crystal & symmetry & method & theoretical band gap [eV] \\
\hline
ordered Sc$_{0.25}$Al$_{0.75}$N & P3m1 & HSE & 4.64 \\